First-principles data

Mn-Ni-Al compound Mn7Ni4Al5 (space group P-43m) by r2SCAN => E_f -0.34 eV atom⁻¹